DFT results

When Nb2Ta2C3 (C2/m) is calculated with r2SCAN (remark: metallic, and in good metals electrons carry most of the heat), the carrier thermal conductivity LσT at 300 K calculated with PBEsol is 37 W/m·K, the Pugh's ratio B/G is 1.74, the longitudinal speed of sound is 6.48 km/s, the vt is 3.69 km/s, the average acoustic velocity is 4.11 km/s, the TD is 527 K and the minimum lattice thermal conductivity is 1.4 W/m·K.